SOGGA11 run on Co5Al (space group P-62m) finished: volume of the conventional unit cell (Z = 1) = 70.23 Å³